DFT results

[r2SCAN+U] CaCrF4 (P-1): unit-cell volume = 171.4 Å³, number of atoms in the cell = 12